Formula & Symmetry & System & Theory & Result \\
\hline
CuAu-type copper indium disulfide & - & +3% biaxial (110) strain at constant perpendicular cell length & SevenNet-l3i5+D3(BJ) (machine-learned potential) & strain energy E$_{s}$ 16.48 meV atom⁻¹; ⟨σ$_{∥}$⟩ (tension positive) 3.926 GPa \\
BiLaNa$_{2}$S$_{3}$Te & Pm & under uniaxial strain of +1% in the [001] direction & MACE-MPA-0+D3(BJ) (machine-learned potential) & strain energy E$_{s}$ 0.440 meV atom⁻¹; axial stress under uniaxial loading (tensile positive) 0.538 GPa \\
Al$_{4}$As$_{2}$InSb$_{3}$ & Cm & under uniaxial strain of -1% in the [010] direction & r2SCAN & strain energy E$_{s}$ 0.776 meV atom⁻¹; axial stress under uniaxial loading (tensile positive) -0.907 GPa \\
InGaSSe & P3m1 & -1.5% biaxial strain in the (0001) plane & r2SCAN+D3(BJ) & strain energy E$_{s}$ 3.853 meV atom⁻¹; ⟨σ$_{∥}$⟩ (tension positive) -1.641 GPa \\